crystal  space group  system  theory  remark  result
tetragonal B3As2Sb  I-4m2, no. 119  at a pressure of 10 GPa  DFT (r2SCAN)  -  lowest zone-centre optic mode frequency (negative when imaginary) 139.8 cm^-1; orientation-averaged phonon thermal conductivity at 300 K 368.4 W/(m K); lattice thermal conductivity κ_⊥ (normal to c) at 300 K 443.1 W/(m K); direction-averaged lattice contribution to the thermal conductivity at 300 K with every element isotopically pure 445.0 W/(m K)
RuF2Cl2  Cmmm  -  rVV10  not the ground state  lowest zone-centre optic mode frequency (negative when imaginary) 64.59 cm^-1
ZnSiN2  I-42d  -  PET-OMat-S (machine-learned potential)  -  lowest zone-centre optic mode frequency (negative when imaginary) 169.1 cm^-1
tetragonal AgY2Cd  P4/mmm, no. 123  (001) biaxial strain, ε = +2.4%  DFT (PBEsol)  doubtful: differences from other cells or methods may come from unequal k-meshes, smearings or other settings  lowest zone-centre optic mode frequency (negative when imaginary) 73.94 cm^-1
MgScZr  P3m1  -  DFT (r2SCAN)  -  lowest zone-centre optic mode frequency (negative when imaginary) 102.1 cm^-1; phonon-limited basal-plane resistivity at 300 K 97.79 μΩ cm; phonon-induced electrical resistivity in the c direction at 300 K 222.8 μΩ cm; total EPC strength λ 0.675; conduction-electron mean free path at 300 K 1.880 nm
3R-GaSe  -  +2% uniaxial deformation along [1-100], cell otherwise fixed  DFT-LDA  -  lowest zone-centre optic mode frequency (negative when imaginary) 55.41 cm^-1
monoclinic NbW2TiC2  Pm, no. 6  -  MACE-MPA-0 (machine-learned potential)  -  lowest zone-centre optic mode frequency (negative when imaginary) 95.65 cm^-1
rhombohedral MgLiH3  R3c, no. 161  -  DFT (PBEsol)  -  lowest zone-centre optic mode frequency (negative when imaginary) 199.3 cm^-1; ε_∞ (isotropic average) 4.183; orientationally averaged refractive index in the long-wavelength limit 2.045; extraordinary minus ordinary refractive index 0.013
tetragonal InAgTe2  I-42d, no. 122  -  DFT (r2SCAN)  -  lowest zone-centre optic mode frequency (negative when imaginary) 29.06 cm^-1
monoclinic HSbS2  C2/m, no. 12  -  PBEsol+D3(BJ)  -  lowest zone-centre optic mode frequency (negative when imaginary) 59.45 cm^-1
MnIr2Al3  P4/mmm  -  SOGGA  -  lowest zone-centre optic mode frequency (negative when imaginary) 102.4 cm^-1
orthorhombic Au5Nb  Cmmm, no. 65  -1.6% axial strain in the [001] direction  DFT (PBEsol)  -  lowest zone-centre optic mode frequency (negative when imaginary) 57.16 cm^-1